DFT results

Calculations on Hf4NiZn (P4/mcc) with r²SCAN yield a distance to the convex hull of 45 meV per atom, a cohesion energy of 5.48 eV atom⁻¹, a N(EF) of 1.21 per eV per atom, a bare Sommerfeld coefficient of 17.10 mJ/(mol K²), a density of 12.5 g/cm^3 and an E_form (SOC) of -0.228 eV atom⁻¹.

Calculations on Al₃ScN₄ (No. 8) with r2SCAN, harmonic yield an upper-to-lower edge frequency ratio of the lowest phonon band gap (r2SCAN, 1 if no gap) of 1.04, a ZPVE (r²SCAN) of 90.1 meV per atom and a DFT (r2SCAN) vibrational entropy at T = 298 K of 93.6 J/(mol K).